{"formula": "NiNa₂S₂", "sg": "Cmc2₁", "xc": "r2SCAN meta-GGA", "n(Ni 3d) per atom summed over filled states": 8.7, "band center ε_3d − E_VBM of occupied Ni states [eV]": -1.44, "n(S 3p) per atom summed over filled states": 5.0, "band center ε_3p − E_VBM of occupied S states [eV]": -3.14}
{"formula": "PdBi₂F₈", "sg": "C2/m", "xc": "r2SCAN+rVV10", "n(Bi 6s) per atom summed over filled states": 1.9, "band center ε_6s − E_VBM of occupied Bi states [eV]": -7.51, "n(Bi 6p) per atom summed over filled states": 1.0, "band center ε_6p − E_VBM of occupied Bi states [eV]": -4.57, "n(Pd 4d) per atom summed over filled states": 8.3, "band center ε_4d − E_VBM of occupied Pd states [eV]": -1.38}
{"formula": "YPdAs", "sg": "P63/mmc", "xc": "r2SCAN meta-GGA", "n(Y 4d) per atom summed over filled states": 1.9, "occupied Y 4d band centre relative to E_F [eV]": -3.38, "n(Pd 4d) per atom summed over filled states": 9.2, "occupied Pd 4d band centre relative to E_F [eV]": -3.89, "n(As 4s) per atom summed over filled states": 1.5, "occupied As 4s band centre relative to E_F [eV]": -12.10}
{"formula": "Ga₂PtRhSr", "sg": "P4/nmm", "xc": "r2SCAN meta-GGA", "n(Ga 4p) per atom summed over filled states": 2.2, "occupied Ga 4p band centre relative to E_F [eV]": -3.09}
{"formula": "FeV₁₂Ge₃", "sg": "Pmmm", "xc": "r2SCAN meta-GGA", "n(V 3d) per atom summed over filled states": 4.0, "occupied V 3d band centre relative to E_F [eV]": -1.65, "n(Fe 3d) per atom summed over filled states": 6.8, "occupied Fe 3d band centre relative to E_F [eV]": -2.40, "n(Ge 4s) per atom summed over filled states": 1.3, "occupied Ge 4s band centre relative to E_F [eV]": -9.76}
{"formula": "C₁₆H₁₅ClN₂O₂S", "sg": "P1̄", "xc": "r2SCAN+rVV10", "n(N 2p) per atom summed over filled states": 3.6, "band center ε_2p − E_VBM of occupied N states [eV]": -4.98, "n(S 3p) per atom summed over filled states": 3.8, "band center ε_3p − E_VBM of occupied S states [eV]": -3.37, "n(Cl 3p) per atom summed over filled states": 5.1, "band center ε_3p − E_VBM of occupied Cl states [eV]": -3.11}
{"formula": "MnHf₂Si₂", "sg": "P4/mbm", "xc": "r2SCAN meta-GGA", "n(Hf 5d) per atom summed over filled states": 3.3, "occupied Hf 5d band centre relative to E_F [eV]": -2.50, "n(Mn 3d) per atom summed over filled states": 5.7, "occupied Mn 3d band centre relative to E_F [eV]": -2.33, "n(Si 3p) per atom summed over filled states": 3.0, "occupied Si 3p band centre relative to E_F [eV]": -3.65}
{"formula": "Rh₄YGe₆", "sg": "I4̄2m", "xc": "r2SCAN meta-GGA", "n(Ge 4p) per atom summed over filled states": 2.6, "occupied Ge 4p band centre relative to E_F [eV]": -3.95}
{"formula": "Cu₉YCa₂", "sg": "P6₃/mmc", "xc": "r2SCAN meta-GGA", "n(Y 4d) per atom summed over filled states": 2.2, "occupied Y 4d band centre relative to E_F [eV]": -2.72, "n(Cu 3d) per atom summed over filled states": 9.8, "occupied Cu 3d band centre relative to E_F [eV]": -3.21}
{"formula": "Zn₂Cu₂La₂CaSi₄", "sg": "Immm", "xc": "r2SCAN meta-GGA", "n(La 5d) per atom summed over filled states": 2.4, "occupied La 5d band centre relative to E_F [eV]": -2.81, "n(La 4f) per atom summed over filled states": 0.2, "occupied La 4f band centre relative to E_F [eV]": -1.89, "n(Cu 3d) per atom summed over filled states": 9.7, "occupied Cu 3d band centre relative to E_F [eV]": -3.51}
{"formula": "YTbO₂Te", "sg": "P2₁/m", "xc": "r2SCAN meta-GGA", "n(Te 5s) per atom summed over filled states": 1.7, "band center ε_5s − E_VBM of occupied Te states [eV]": -10.42, "n(Te 5p) per atom summed over filled states": 4.8, "band center ε_5p − E_VBM of occupied Te states [eV]": -1.86}
{"formula": "GaZnMg₃", "sg": "P1", "xc": "r2SCAN meta-GGA", "n(Zn 3d) per atom summed over filled states": 10, "occupied Zn 3d band centre relative to E_F [eV]": -7.60, "n(Ga 4s) per atom summed over filled states": 1.7, "occupied Ga 4s band centre relative to E_F [eV]": -6.28, "n(Ga 4p) per atom summed over filled states": 3.5, "occupied Ga 4p band centre relative to E_F [eV]": -2.66}
{"formula": "LaCa", "sg": "P3̄m1", "xc": "r2SCAN meta-GGA", "n(La 5d) per atom summed over filled states": 2.4, "occupied La 5d band centre relative to E_F [eV]": -0.89, "n(La 4f) per atom summed over filled states": 0.1, "occupied La 4f band centre relative to E_F [eV]": -0.67}
{"formula": "InTlBa₂", "sg": "Amm2", "xc": "r2SCAN meta-GGA", "n(In 5s) per atom summed over filled states": 1.5, "occupied In 5s band centre relative to E_F [eV]": -5.02, "n(In 5p) per atom summed over filled states": 2.7, "occupied In 5p band centre relative to E_F [eV]": -1.33}
{"formula": "RbKB₂H₈", "sg": "R3̄m", "xc": "r2SCAN meta-GGA", "n(H 1s) per atom summed over filled states": 1.0, "band center ε_1s − E_VBM of occupied H states [eV]": -1.64}
{"formula": "InNi₉Ti₂", "sg": "P4/mmm", "xc": "r2SCAN meta-GGA", "n(In 5p) per atom summed over filled states": 2.5, "occupied In 5p band centre relative to E_F [eV]": -4.07}
{"formula": "BaTiGe3O9", "sg": "P-6c2", "xc": "r2SCAN meta-GGA", "n(Ge 4p) per atom summed over filled states": 1.0, "band center ε_4p − E_VBM of occupied Ge states [eV]": -3.98, "n(O 2p) per atom summed over filled states": 5.0, "band center ε_2p − E_VBM of occupied O states [eV]": -2.18}
{"formula": "Co₂BaGeP", "sg": "I4mm", "xc": "r2SCAN meta-GGA", "n(Ba 5p) per atom summed over filled states": 6.0, "occupied Ba 5p band centre relative to E_F [eV]": -14.12, "n(Co 3d) per atom summed over filled states": 8.0, "occupied Co 3d band centre relative to E_F [eV]": -2.18, "n(Ge 4s) per atom summed over filled states": 1.6, "occupied Ge 4s band centre relative to E_F [eV]": -9.02}
{"formula": "chromium titanium aluminum carbide", "sg": "P6₃/mmc", "xc": "r2SCAN meta-GGA", "n(Ti 3d) per atom summed over filled states": 2.8, "n(Cr 3d) per atom summed over filled states": 5.0, "occupied Cr 3d band centre relative to E_F [eV]": -2.48, "n(Al 3p) per atom summed over filled states": 2.2, "occupied Al 3p band centre relative to E_F [eV]": -3.46, "n(C 2p) per atom summed over filled states": 3.3}
{"formula": "RuSrF₅", "sg": "C2/c", "xc": "r2SCAN meta-GGA", "n(Ru 4d) per atom summed over filled states": 6.0, "band center ε_4d − E_VBM of occupied Ru states [eV]": -2.48, "n(F 2p) per atom summed over filled states": 5.6, "band center ε_2p − E_VBM of occupied F states [eV]": -5.50}
{"formula": "AlSrB₃O₇", "sg": "Cmme", "xc": "r2SCAN meta-GGA", "n(Al 3p) per atom summed over filled states": 0.7, "band center ε_3p − E_VBM of occupied Al states [eV]": -4.05, "n(B 2p) per atom summed over filled states": 1.1, "band center ε_2p − E_VBM of occupied B states [eV]": -5.28, "n(O 2p) per atom summed over filled states": 5.0, "band center ε_2p − E_VBM of occupied O states [eV]": -2.95}
{"formula": "BiAg₅S₆", "sg": "C2/m", "xc": "r2SCAN meta-GGA", "n(Ag 4d) per atom summed over filled states": 9.6, "occupied Ag 4d band centre relative to E_F [eV]": -4.07, "n(Bi 6s) per atom summed over filled states": 1.9, "occupied Bi 6s band centre relative to E_F [eV]": -10.53, "n(Bi 6p) per atom summed over filled states": 2.2, "n(S 3p) per atom summed over filled states": 4.7}
{"formula": "Ge₃Br₅F", "sg": "Cm", "xc": "r2SCAN+rVV10", "n(Ge 4s) per atom summed over filled states": 1.9, "band center ε_4s − E_VBM of occupied Ge states [eV]": -5.83, "n(Ge 4p) per atom summed over filled states": 1.3, "band center ε_4p − E_VBM of occupied Ge states [eV]": -2.96, "n(Br 4p) per atom summed over filled states": 5.3, "band center ε_4p − E_VBM of occupied Br states [eV]": -2.09}
{"formula": "InRhNiY", "sg": "F4̄3m", "xc": "r2SCAN meta-GGA", "n(In 5s) per atom summed over filled states": 1.1, "occupied In 5s band centre relative to E_F [eV]": -6.40, "n(In 5p) per atom summed over filled states": 2.3, "occupied In 5p band centre relative to E_F [eV]": -2.95}
{"formula": "La4Pt5Au2", "sg": "P2/m", "xc": "r2SCAN meta-GGA", "n(La 5d) per atom summed over filled states": 2.1, "occupied La 5d band centre relative to E_F [eV]": -3.17, "n(La 4f) per atom summed over filled states": 0.2, "occupied La 4f band centre relative to E_F [eV]": -2.69, "n(Pt 5d) per atom summed over filled states": 9.0, "occupied Pt 5d band centre relative to E_F [eV]": -3.23}
{"formula": "BiInCoLa₂", "sg": "P4/mmm", "xc": "r2SCAN+rVV10", "n(Bi 6p) per atom summed over filled states": 3.6, "occupied Bi 6p band centre relative to E_F [eV]": -2.20}
{"formula": "Bi₂K₂SeS₃", "sg": "P1", "xc": "r2SCAN+rVV10", "n(K 3p) per atom summed over filled states": 6.0, "band center ε_3p − E_VBM of occupied K states [eV]": -12.60, "n(Bi 6s) per atom summed over filled states": 1.9, "band center ε_6s − E_VBM of occupied Bi states [eV]": -9.95, "n(Bi 6p) per atom summed over filled states": 2.3, "n(Se 4p) per atom summed over filled states": 4.8}
{"formula": "C16H13Cl2FN2OS", "sg": "P-1", "xc": "r2SCAN+rVV10", "n(N 2p) per atom summed over filled states": 3.3, "band center ε_2p − E_VBM of occupied N states [eV]": -5.20, "n(S 3p) per atom summed over filled states": 3.8, "band center ε_3p − E_VBM of occupied S states [eV]": -3.23, "n(Cl 3p) per atom summed over filled states": 5.0, "band center ε_3p − E_VBM of occupied Cl states [eV]": -3.84}
{"formula": "Al₃Ru₂Mg", "sg": "P4/mmm", "xc": "r2SCAN meta-GGA", "n(Ru 4d) per atom summed over filled states": 7.7, "occupied Ru 4d band centre relative to E_F [eV]": -2.34, "n(Al 3p) per atom summed over filled states": 2.2, "occupied Al 3p band centre relative to E_F [eV]": -3.66}
{"formula": "AgLi₂Cl₃", "sg": "Fdd2", "xc": "r2SCAN meta-GGA", "n(Ag 4d) per atom summed over filled states": 9.9, "band center ε_4d − E_VBM of occupied Ag states [eV]": -1.42, "n(Cl 3p) per atom summed over filled states": 5.7, "band center ε_3p − E_VBM of occupied Cl states [eV]": -2.43}
{"formula": "Ba2RhCu3Sb4", "sg": "P-4m2", "xc": "r2SCAN meta-GGA", "n(Sb 5s) per atom summed over filled states": 1.7, "occupied Sb 5s band centre relative to E_F [eV]": -9.57, "n(Sb 5p) per atom summed over filled states": 4.0, "occupied Sb 5p band centre relative to E_F [eV]": -3.13}
{"formula": "NiAs-type niobium monosulfide", "sg": "P6₃/mmc", "xc": "r2SCAN meta-GGA", "n(Nb 4d) per atom summed over filled states": 4.4, "occupied Nb 4d band centre relative to E_F [eV]": -3.43, "n(S 3p) per atom summed over filled states": 4.3, "occupied S 3p band centre relative to E_F [eV]": -6.13}